Ca2TeSe (R-3m) was studied in r²SCAN and r²SCAN+rVV10, where its ε(0) equals 11.
Within DFT (r2SCAN), CuIn4 (#139) is found to have an unscreened free-electron (Drude) plasma energy of 7.48 eV, a lowest of the three principal unscreened plasma energies of 6.72 eV, a ħω of the lowest plasmon of 11.52 eV, a Q_LSP (−ε′/ε″) at 633 nm of 1.5, an opaque-surface solar absorptance α_sol of 17 % and a visible light transmittance of a 10 nm film of 16 %.
P6/mmm SrPd5(10-10) on R-3m KNdS2(10-14) was studied in r²SCAN+rVV10 with HSE06 band edges (remark: this method failed a lab check: a barrier's change between two metals on one substrate; 4f levels left out), where its Φ_Bn equals 1.32 eV and its Φ_Bp equals 1.75 eV.
Hf substituting for Ga in chalcopyrite CuGaTe2 (I-42d) (1 in 8) was studied in DFT (r2SCAN), where its lattice constant a equals 6.047 angstrom, its unit cell dimension c equals 12.14 angstrom, its average bond length at the dopant site (4 nearest neighbors) equals 2.755 angstrom and its atomic volume change ΔΩ/Ω_0 equals 1.500 %.
Within DFT (r2SCAN), Ta4Pb (#129) is found to have a formation energy per atom of 0.1 eV per atom.
Within r²SCAN+rVV10, Y8As3Te4Se (R-3m) is found to have a R at λ = 450 nm of 25 %, a R at λ = 550 nm of 23 %, a R at λ = 633 nm of 19 % and a R at λ = 650 nm of 19 %.
Within hybrid DFT (HSE06), ZrTa(PO4)3 (#161) is found to have a high-frequency relative permittivity of 2.83, a RI of 1.68, a Δn of 0.028, a sub-bandgap reflectance of 0.065 and an α_el of 22.8 Å³ per formula unit.
Within DFT (r2SCAN), largely disordered Lu3Ir on HfSiO4, interfacial oxygen 2 nm⁻² (remark: a learned potential made the glass; this method failed its lab check) is found to have a gate electrode EWF of 3.618 eV.
A Mg_Na center in NaI3O8 (#81) (1c site (0.5, 0.5, 0), in equilibrium with the host's decomposition products) was studied in r²SCAN with HSE06 band edges, where its formation energy with the Fermi level at midgap equals 1.29 eV.
Within r²SCAN+rVV10, Sr2ZnAs2 (#187) is found to have a R at λ = 450 nm of 36 %, a R at λ = 550 nm of 34 %, a R at λ = 633 nm of 35 % and a R at λ = 650 nm of 35 %.
Hg2SeS (Cmmm) was studied in mBEEF, where its cell volume per atom equals 29 A^3/atom.
Ca8Co (#225) (-0.75% uniaxial strain parallel to [110]) was studied in DFT (r2SCAN), where its D_calc equals 1.831 g/cm3, its average nearest-neighbor distance ⟨d_NN⟩ equals 2.971 angstrom, its minimum first-shell coordination distance d_min of Ca equals 2.700 angstrom, its maximum distance from Ca to its first-shell neighbors equals 3.942 angstrom and its ⟨ε_⊥⟩ equals 0.166 %.
Within DFT (PBEsol), Sr3ZnS4 (#123) is found to have an electron effective mass m* of 0.25 m_e.
Within HSEsol, BaMg2S3(010) (#71) (12.9 Å thick) is found to have a VBM depth below vacuum of 5.4 eV.
Rb3V5O14 (#157) was studied in DFT (r2SCAN), where its hole effective mass in the ab plane equals 2.6 m_e.
Within r²SCAN+rVV10, GaHfSbO6 (#102) is found to have a net spin moment of 0.0 μ_B/atom.